DFT results

Crystal & Method & Remark & Seebeck coefficient (300 K) [uV/K] \\
\hline
non-crystalline Ti₆₀Ta₂₀Zr₂₀ & r2SCAN & a learned potential made the glass; some cells are partly ordered; not converged & 3.1 \\